{"formula": "PdCrTiO6", "sg": "No. 102", "case": "at 600 kelvin", "xc": "r²SCAN", "50% thermal conductivity accumulation frequency at 100 nm grain size [cm⁻¹]": 111, "90% thermal conductivity accumulation frequency at 100 nm grain size [cm⁻¹]": 302}
{"formula": "BaBAsO5", "sg": "No. 152", "case": "at 300 kelvin", "xc": "r²SCAN", "90% thermal conductivity accumulation frequency at 100 nm grain size [cm⁻¹]": 641}
{"formula": "beta-Cu3V2O8", "case": "at 300 kelvin", "xc": "r²SCAN", "50% thermal conductivity accumulation frequency at 100 nm grain size [cm⁻¹]": 72, "90% thermal conductivity accumulation frequency at 100 nm grain size [cm⁻¹]": 228}
{"formula": "Sr2ErRuO6", "sg": "P21/c", "case": "at 300 K", "xc": "r²SCAN", "50% thermal conductivity accumulation frequency at 100 nm grain size [cm⁻¹]": 70, "90% thermal conductivity accumulation frequency at 100 nm grain size [cm⁻¹]": 199}
{"formula": "LiNbO3-type MnSnO3", "case": "at 300 kelvin", "xc": "r²SCAN+U", "50% thermal conductivity accumulation frequency at 100 nm grain size [cm⁻¹]": 94, "90% thermal conductivity accumulation frequency at 100 nm grain size [cm⁻¹]": 232}
{"formula": "ZnInON", "sg": "No. 26", "case": "at 600 kelvin", "xc": "r²SCAN", "50% thermal conductivity accumulation frequency at 100 nm grain size [cm⁻¹]": 84, "90% thermal conductivity accumulation frequency at 100 nm grain size [cm⁻¹]": 172}
{"formula": "MnGa2S4", "sg": "I-4", "case": "at 600 K", "xc": "r²SCAN", "50% thermal conductivity accumulation frequency at 100 nm grain size [cm⁻¹]": 58, "90% thermal conductivity accumulation frequency at 100 nm grain size [cm⁻¹]": 96}
{"formula": "beta-RuP4", "sg": "No. 2", "case": "at 600 kelvin", "xc": "r²SCAN", "50% thermal conductivity accumulation frequency at 100 nm grain size [cm⁻¹]": 119, "90% thermal conductivity accumulation frequency at 100 nm grain size [cm⁻¹]": 220}
{"formula": "Ba3Si4P6", "sg": "No. 11", "case": "at 600 kelvin", "xc": "r²SCAN", "50% thermal conductivity accumulation frequency at 100 nm grain size [cm⁻¹]": 68, "90% thermal conductivity accumulation frequency at 100 nm grain size [cm⁻¹]": 428}
{"formula": "CsMn(CN)3", "sg": "Fm-3m", "case": "at 300 K", "xc": "r²SCAN", "50% thermal conductivity accumulation frequency at 100 nm grain size [cm⁻¹]": 120}
{"formula": "SnS2", "sg": "No. 227", "case": "at 300 kelvin", "xc": "r²SCAN", "50% thermal conductivity accumulation frequency at 100 nm grain size [cm⁻¹]": 52, "90% thermal conductivity accumulation frequency at 100 nm grain size [cm⁻¹]": 176}
{"formula": "MnRh2S4", "sg": "No. 227", "case": "at 300 kelvin", "xc": "r²SCAN", "50% thermal conductivity accumulation frequency at 100 nm grain size [cm⁻¹]": 84, "90% thermal conductivity accumulation frequency at 100 nm grain size [cm⁻¹]": 165}
{"formula": "LaSe2", "sg": "No. 14", "case": "at 600 kelvin", "xc": "r²SCAN+rVV10", "50% thermal conductivity accumulation frequency at 100 nm grain size [cm⁻¹]": 55, "90% thermal conductivity accumulation frequency at 100 nm grain size [cm⁻¹]": 128}
{"formula": "SiNF", "sg": "No. 31", "case": "at 600 kelvin", "xc": "r²SCAN+rVV10", "50% thermal conductivity accumulation frequency at 100 nm grain size [cm⁻¹]": 365, "90% thermal conductivity accumulation frequency at 100 nm grain size [cm⁻¹]": 642}
{"formula": "Ca2BrClF2", "sg": "P4mm", "case": "at 600 K", "xc": "r²SCAN+rVV10", "50% thermal conductivity accumulation frequency at 100 nm grain size [cm⁻¹]": 80, "90% thermal conductivity accumulation frequency at 100 nm grain size [cm⁻¹]": 260}
{"formula": "Y2WO6", "sg": "P42/mnm", "case": "at 600 K", "xc": "r²SCAN", "50% thermal conductivity accumulation frequency at 100 nm grain size [cm⁻¹]": 74, "90% thermal conductivity accumulation frequency at 100 nm grain size [cm⁻¹]": 234}